Calculated properties

[r2SCAN] Zn2LaSr [P4/mmm]: μ_0M_s = 0.029 T, electron spin polarisation at ε_F = 3 %